r²SCAN+rVV10 predicts that KLiIn2Br8 in I-4m2 has an ab-plane effective electron mass of 0.55 mₑ and an electron effective mass m_e* along the c direction of 0.29 mₑ.